DFT results

When tetragonal Fe₂Co₃ intermetallic [I4/mmm, tetragonal] is calculated with PBEsol, the current weighted mean free path at 300 K is 60 nm and the currents spin polarisation towards the majority is 96 %.
We ran PBEsol on tetragonal ThCr₂Si₂ (thorium chromium silicide) [I4/mmm, tetragonal] and found that its current weighted mean free path at 300 K is 2.9 nm and its size of the currents spin polarisation is 0.0 %.